MgCdHgTe3 in P-4m2; PET-OMAD-S (machine-learned potential); unit cell volume: 408.7 Å³; number of formula units Z: 2; volume per atom: 34.06 Å³
ZrHf2GeO8 in I-4; r²SCAN; conventional cell volume (Z = 2): 260.8 Å³
SrZrO3 in Pnma; rigid-ion Morse (force field); unit cell volume: 280.5 Å³; number of formula units Z: 4; volume per atom: 14.03 Å³
K5Rb3Th2Se8 in P1; HSE06; cell volume (18 atoms): 695.0 Å³
HfNbMo2C4 in Cmmm; r²SCAN; unit-cell volume: 176.6 Å³; number of atoms in the cell: 16
Mn2Au4Cu3 in C2/m; PBEsol; cell volume V: 260.2 Å³; number of atoms in the cell: 18; volume per atom: 14.46 Å³
Bi2Mo2Ta3 in P4/mmm; r²SCAN; conventional cell volume (Z = 1): 153.7 Å³
MgMn2Rh2P4 in P21/m; r2SCAN+rVV10; unit-cell volume: 272.5 Å³; number of formula units Z: 2